Calculated properties

Compound, Space group, Method, Remark, Magnetization M [μB per atom]
tetragonal Tl2MoCl6, No. 139, r2SCAN+U+rVV10, -, 0.00
monoclinic NaAg2CeCl8, No. 10, r2SCAN+rVV10, -, 0.00
Lu4Co7Ga, P-3m1, DFT (r2SCAN), -, 0.78
cubic La6TbSe8, No. 225, r2SCAN+rVV10, 4f moments left out, 0.00
orthorhombic V2TiO5, No. 63, hybrid DFT (HSE06), -, 0.50
Mn2CoSi, F-43m, M06-SX, "doubtful: the cells may be in different spin or electronic states, so their differences needn't come from the stated change", 0.59
rhombohedral SrVO2, No. 166, HSEsol, not the ground state, 0.75
Li3Cu2Zn4, P-3m1, DFT (r2SCAN), -, 0.00
cubic Fr3MoF6, No. 225, r2SCAN+U, -, 0.30
tetragonal CrRh5P, No. 123, DFT (r2SCAN), -, 0.00
monoclinic Fr3(SO4)2, No. 12, DFT (r2SCAN), -, 0.08
tetragonal Ni2Rh4IrPt, No. 123, DFT (r2SCAN), -, 0.49